When trigonal HfTi3Sb2As2 (space group P3m1, No. 156) is calculated with r²SCAN, the field gradient Vzz (Hf) is -4.68 ×10²¹ V/m², the field gradient's asymmetry (Hf) is 0.00, the quadrupole coupling size (Hf) is 381 MHz and the highest NQR line (Hf) is 81.6 MHz.

When tetragonal Y2Cu2Al (space group P4/mbm, No. 127) is calculated with r²SCAN, the field gradient Vzz (Y) is 2.45 ×10²¹ V/m², the field gradient's asymmetry (Y) is 0.02, the field gradient Vzz (Cu) is 5.33 ×10²¹ V/m², the field gradient's asymmetry (Cu) is 0.13, the quadrupole coupling size (Cu) is 28.3 MHz and the highest NQR line (Cu) is 14.2 MHz.

We ran r²SCAN on orthorhombic Y3GeS6 (space group Cmc21, No. 36) and found that its field gradient Vzz (Ge) is 2.45 ×10²¹ V/m², its field gradient's asymmetry (Ge) is 0.03, its quadrupole coupling size (Ge) is 11.6 MHz and its highest NQR line (Ge) is 1.93 MHz.

We ran r²SCAN on monoclinic CsPb(BF4)3 (space group Cm, No. 8) and found that its field gradient Vzz (Cs) is -5.99 ×10²¹ V/m², its field gradient's asymmetry (Cs) is 0.32, its quadrupole coupling size (Cs) is 0.497 MHz, its highest NQR line (Cs) is 0.105 MHz, its field gradient Vzz (Pb) is 4.64 ×10²¹ V/m² and its field gradient's asymmetry (Pb) is 0.38.

When trigonal BaHf(PO4)2 (space group P-3m1, No. 164) is calculated with r²SCAN, the field gradient Vzz (Ba) is -1.61 ×10²¹ V/m², the field gradient's asymmetry (Ba) is 0.00, the quadrupole coupling size (Ba) is 9.17 MHz, the highest NQR line (Ba) is 4.59 MHz, the field gradient Vzz (Hf) is -9.35 ×10²¹ V/m² and the field gradient's asymmetry (Hf) is 0.00.

When monoclinic Cr2Zn2Al7 (space group C2/m, No. 12) is calculated with r²SCAN, the field gradient Vzz (Cr) is 1.73 ×10²¹ V/m², the field gradient's asymmetry (Cr) is 0.35, the quadrupole coupling size (Cr) is 6.29 MHz, the highest NQR line (Cr) is 3.21 MHz, the field gradient Vzz (Zn) is 5.27 ×10²¹ V/m² and the field gradient's asymmetry (Zn) is 0.35.

We ran r²SCAN on tetragonal MnRuAl2 (space group P4/mmm, No. 123) and found that its field gradient Vzz (Mn) is 2.86 ×10²¹ V/m², its field gradient's asymmetry (Mn) is 0.56, its quadrupole coupling size (Mn) is 22.8 MHz, its highest NQR line (Mn) is 6.49 MHz, its field gradient Vzz (Ru) is -4.76 ×10²¹ V/m² and its field gradient's asymmetry (Ru) is 0.46.

When monoclinic Rb6Br5F (space group C2/m, No. 12) is calculated with r2SCAN+rVV10, the field gradient Vzz (F) is 0.118 ×10²¹ V/m² and the field gradient's asymmetry (F) is 0.21.

When SrCaAu2 (space group P4/mmm) is calculated with r²SCAN, the field gradient Vzz (Sr) is -2.06 ×10²¹ V/m², the field gradient's asymmetry (Sr) is 0.00, the quadrupole coupling size (Sr) is 15.2 MHz, the highest NQR line (Sr) is 2.53 MHz, the field gradient Vzz (Ca) is 1.28 ×10²¹ V/m² and the field gradient's asymmetry (Ca) is 0.00.

When BiRhO3 (space group R3c) is calculated with r²SCAN, the field gradient Vzz (Bi) is -6.60 ×10²¹ V/m², the field gradient's asymmetry (Bi) is 0.00, the quadrupole coupling size (Bi) is 67.3 MHz, the highest NQR line (Bi) is 11.2 MHz, the field gradient Vzz (Rh) is 0.49 ×10²¹ V/m² and the field gradient's asymmetry (Rh) is 0.00.

We ran r2SCAN+rVV10 on tetragonal AgTe3 (space group I4/mmm, No. 139) and found that its field gradient Vzz (Ag) is 2.43 ×10²¹ V/m² and its field gradient's asymmetry (Ag) is 0.00.

When orthorhombic KAsO2 (space group Pbcm, No. 57) is calculated with r²SCAN, the field gradient Vzz (K) is 1.90 ×10²¹ V/m², the field gradient's asymmetry (K) is 0.42, the quadrupole coupling size (K) is 2.78 MHz, the highest NQR line (K) is 1.43 MHz, the field gradient Vzz (As) is -31.8 ×10²¹ V/m² and the field gradient's asymmetry (As) is 0.29.

When Hf3Zr2As2 (space group C2/m) is calculated with r²SCAN, the field gradient Vzz (Zr) is -6.25 ×10²¹ V/m², the field gradient's asymmetry (Zr) is 0.22, the quadrupole coupling size (Zr) is 26.6 MHz, the highest NQR line (Zr) is 7.90 MHz, the field gradient Vzz (As) is 4.89 ×10²¹ V/m² and the field gradient's asymmetry (As) is 0.98.

When tetragonal SrPdSn3 (space group I4mm, No. 107) is calculated with r²SCAN, the field gradient Vzz (Sr) is 1.53 ×10²¹ V/m², the field gradient's asymmetry (Sr) is 0.00, the quadrupole coupling size (Sr) is 11.3 MHz and the highest NQR line (Sr) is 1.88 MHz.

When monoclinic Tl2CaUTe4 (space group P2/m, No. 10) is calculated with r2SCAN+rVV10, the field gradient Vzz (Ca) is 0.44 ×10²¹ V/m², the field gradient's asymmetry (Ca) is 0.36, the quadrupole coupling size (Ca) is 0.431 MHz and the highest NQR line (Ca) is 0.091 MHz.

We ran r²SCAN on monoclinic Hg2(HF2)F4 (space group C2/m, No. 12) and found that its field gradient Vzz (H) is 0.82 ×10²¹ V/m², its field gradient's asymmetry (H) is 0.14, its quadrupole coupling size (H) is 0.057 MHz and its highest NQR line (H) is 0.044 MHz.

When orthorhombic CmFe2AsN (space group Cmcm, No. 63) is calculated with r²SCAN, the field gradient Vzz (Fe) is -2.14 ×10²¹ V/m², the field gradient's asymmetry (Fe) is 0.63, the field gradient Vzz (As) is 1.09 ×10²¹ V/m², the field gradient's asymmetry (As) is 0.91, the quadrupole coupling size (As) is 8.23 MHz and the highest NQR line (As) is 4.65 MHz.

When ZrCl (space group P-3m1) is calculated with r2SCAN+rVV10, the field gradient Vzz (Zr) is -4.87 ×10²¹ V/m², the field gradient's asymmetry (Zr) is 0.00, the quadrupole coupling size (Zr) is 20.7 MHz, the highest NQR line (Zr) is 6.22 MHz, the field gradient Vzz (Cl) is 1.61 ×10²¹ V/m² and the field gradient's asymmetry (Cl) is 0.00.

We ran r²SCAN on rhombohedral Ba4ZrTi3O12 (space group R-3m, No. 166) and found that its field gradient Vzz (Zr) is 0.76 ×10²¹ V/m², its field gradient's asymmetry (Zr) is 0.00, its quadrupole coupling size (Zr) is 3.23 MHz and its highest NQR line (Zr) is 0.970 MHz.

When monoclinic Li4GaSbO6 (space group C2, No. 5) is calculated with r²SCAN, the field gradient Vzz (Ga) is 1.21 ×10²¹ V/m², the field gradient's asymmetry (Ga) is 0.02, the quadrupole coupling size (Ga) is 5.02 MHz, the highest NQR line (Ga) is 2.51 MHz, the field gradient Vzz (Sb) is 2.28 ×10²¹ V/m² and the field gradient's asymmetry (Sb) is 0.96.

We ran r²SCAN on orthorhombic FePdAu (space group Cmcm, No. 63) and found that its field gradient Vzz (Fe) is 3.79 ×10²¹ V/m², its field gradient's asymmetry (Fe) is 0.43, its field gradient Vzz (Pd) is 4.86 ×10²¹ V/m², its field gradient's asymmetry (Pd) is 0.44, its quadrupole coupling size (Pd) is 77.5 MHz and its highest NQR line (Pd) is 22.5 MHz.

We ran r²SCAN on tetragonal CaYIr4Ge4 (space group P4/mmm, No. 123) and found that its field gradient Vzz (Ca) is -1.92 ×10²¹ V/m², its field gradient's asymmetry (Ca) is 0.00, its quadrupole coupling size (Ca) is 1.90 MHz, its highest NQR line (Ca) is 0.406 MHz, its field gradient Vzz (Y) is -5.12 ×10²¹ V/m² and its field gradient's asymmetry (Y) is 0.00.

When trigonal RbSrBiCl6 (space group P-31c, No. 163) is calculated with r2SCAN+rVV10, the field gradient Vzz (Rb) is 0.83 ×10²¹ V/m², the field gradient's asymmetry (Rb) is 0.00, the quadrupole coupling size (Rb) is 2.69 MHz, the highest NQR line (Rb) is 1.34 MHz, the field gradient Vzz (Sr) is 2.11 ×10²¹ V/m² and the field gradient's asymmetry (Sr) is 0.00.

When orthorhombic Li2SiSeS2 (space group Cmc21, No. 36) is calculated with r²SCAN, the field gradient Vzz (Li) is 0.094 ×10²¹ V/m², the field gradient's asymmetry (Li) is 0.23, the quadrupole coupling size (Li) is 0.091 MHz, the highest NQR line (Li) is 0.046 MHz, the field gradient Vzz (Si) is -3.83 ×10²¹ V/m² and the field gradient's asymmetry (Si) is 0.75.

We ran r²SCAN on hexagonal ZrV3S6 (space group P6322, No. 182) and found that its field gradient Vzz (Zr) is -8.48 ×10²¹ V/m², its field gradient's asymmetry (Zr) is 0.00, its quadrupole coupling size (Zr) is 36.1 MHz, its highest NQR line (Zr) is 10.8 MHz, its field gradient Vzz (S) is 1.63 ×10²¹ V/m² and its field gradient's asymmetry (S) is 0.80.

When tetragonal K5CdF8 (space group I-4, No. 82) is calculated with r²SCAN, the field gradient Vzz (Cd) is 4.84 ×10²¹ V/m² and the field gradient's asymmetry (Cd) is 0.00.

We ran r2SCAN+rVV10 on monoclinic C12H18N2O2 (space group P21/c, No. 14) and found that its field gradient Vzz (O) is -14.1 ×10²¹ V/m², its field gradient's asymmetry (O) is 0.39, its quadrupole coupling size (O) is 8.70 MHz, its highest NQR line (O) is 2.54 MHz, its field gradient Vzz (N) is -8.12 ×10²¹ V/m² and its field gradient's asymmetry (N) is 0.07.

When monoclinic Ac2ZnRhO6 (space group P21/c, No. 14) is calculated with r²SCAN, the field gradient Vzz (Zn) is 0.66 ×10²¹ V/m², the field gradient's asymmetry (Zn) is 0.74, the quadrupole coupling size (Zn) is 1.94 MHz, the highest NQR line (Zn) is 0.536 MHz, the field gradient Vzz (Rh) is -17.9 ×10²¹ V/m² and the field gradient's asymmetry (Rh) is 0.02.

When Ti6CTe (space group R-3m) is calculated with r²SCAN, the field gradient Vzz (Ti) is -5.99 ×10²¹ V/m², the field gradient's asymmetry (Ti) is 0.89, the quadrupole coupling size (Ti) is 35.8 MHz, the highest NQR line (Ti) is 7.01 MHz, the field gradient Vzz (C) is 0.90 ×10²¹ V/m² and the field gradient's asymmetry (C) is 0.00.

When orthorhombic NiFe2Te2 (space group Ibam, No. 72) is calculated with r2SCAN+rVV10, the field gradient Vzz (Ni) is 4.63 ×10²¹ V/m², the quadrupole coupling size (Ni) is 18.1 MHz, the highest NQR line (Ni) is 9.14 MHz, the field gradient Vzz (Fe) is 2.00 ×10²¹ V/m² and the field gradient's asymmetry (Fe) is 0.95.

We ran r2SCAN+rVV10 on C11H9Cl2NO5 (space group P-1) and found that its field gradient Vzz (N) is 1.93 ×10²¹ V/m², its field gradient's asymmetry (N) is 0.74, its quadrupole coupling size (N) is 0.956 MHz and its highest NQR line (N) is 0.893 MHz.

When triclinic Ca2HgTe4O10Cl2 (space group P-1, No. 2) is calculated with r²SCAN, the field gradient Vzz (Ca) is 2.83 ×10²¹ V/m², the field gradient's asymmetry (Ca) is 0.53, the quadrupole coupling size (Ca) is 2.79 MHz, the highest NQR line (Ca) is 0.580 MHz, the field gradient Vzz (Cl) is 6.63 ×10²¹ V/m² and the field gradient's asymmetry (Cl) is 0.36.